Calculated properties

r2SCAN+rVV10 predicts that CsKBr$_2$F$_2$ (I4mm) has an average Bader charge of Cs of 0.88 e, an average Bader charge of K of 0.89 e, an average Bader charge of Br of -0.08 e and an average Bader charge of F of -0.81 e.

r2SCAN+rVV10 predicts that C$_7$H$_7$CuINO$_2$ (P2$_1$/c) has an average Bader charge of N of -1.31 e, an average Bader charge of H of 0.16 e, an average Bader charge of Cu of 0.47 e, an average Bader charge of C of 0.38 e, an average Bader charge of O of -1.24 e and an average Bader charge of I of -0.45 e.

r2SCAN meta-GGA predicts that tetragonal europium titanate has an average Bader charge of Eu of 1.74 e, an average Bader charge of Ti of 2.26 e and an average Bader charge of O of -1.33 e.

r2SCAN meta-GGA gives NiAsP (P2$_1$/c) an average Bader charge of Ni of 0.13 e, an average Bader charge of As of 0.02 e and an average Bader charge of P of -0.16 e.